Calculated properties

Formula & Space group & Theory & Result \\
\hline
BaZn2Sb2 & P-3m1 & DFT-r2SCAN & cell volume (Z = 1) 145.4 Å³ \\
Ca6GaSn2 & P-62m & DFT-r2SCAN & volume of the conventional unit cell (Z = 1) 282.1 Å³ \\
ZrTi3Ta4Si4 & Amm2 & DFT-r2SCAN & unit cell volume 407.3 Å³; number of atoms in the cell 24 \\
RuAl3 & Pmmn & DFT-PBEsol & unit cell volume 120.6 Å³; number of formula units Z 2 \\
Ca2Cu4GaGe3 & P-4m2 & DFT-r2SCAN & unit cell volume (Z = 1) 171.4 Å³ \\
HfTa2SiC4 & P3m1 & PET-MAD-S 1.6 (machine-learned potential) & conventional cell volume (Z = 1) 108.6 Å³; volume per atom 13.57 Å³ \\
CdAlH5 & Immm & DFT-r2SCAN & unit cell volume (14 atoms) 147.3 Å³ \\
CsSc(SeO3)2 & Pnma & DFT-r2SCAN & unit cell volume 696.8 Å³; number of formula units Z 4 \\
Sn2RuSe6 & R-3 & r²SCAN+rVV10 & cell volume (hexagonal axes, 27 atoms) 680.1 Å³ \\
niobium dioxide & Fmm2 & HSE06+D3(BJ) & unit cell volume (Z = 4) 143.7 Å³ \\
Sn2HfS2Se4 & P3m1 & optB88-vdW & cell volume 230.1 Å³; number of atoms in the cell 9 \\
LaRh2SiAs & I4mm & DFT-PBEsol & volume of the conventional unit cell 174.7 Å³; number of atoms in the cell 10; volume per atom 17.47 Å³ \\
CdSbSnCl & Pmmn & DFT-PBEsol & cell volume 208.4 Å³; number of formula units Z 2 \\
Sc3IrC4 & C2/m & DFT-r2SCAN & unit-cell volume 371.5 Å³; number of atoms in the cell 32; volume per atom 11.61 Å³ \\
Cs2HfSe3 & Cmcm & r²SCAN+rVV10 & cell volume (24 atoms) 873.8 Å³ \\
Zr3TiAu4Al4 & C2/m & DFT-PBEsol & unit cell volume 418.5 Å³; number of formula units Z 2 \\